* spinel nickel germanate: PET-OMat-S (machine-learned potential) unit cell volume (Z = 8) 575.0 Å³